r²SCAN+rVV10 gives magnesium (0001) grown on tantalum phosphide (001), lattice match 4 a minimum interfacial distance of 2.79 Å and a work function of Mg minus that of TaP of -0.676 eV.